When A15 Mo₃Pt in Pm3̄n is calculated with PBEsol, the average linear CTE at 300 K is 6.769 ppm/°C, the Gruneisen gamma at 300 K is 2.241, the constant-pressure heat capacity (Cp) at 300 K is 98.44 J/(mol K) and the S at 298.15 K is 137.24 J/(mol K).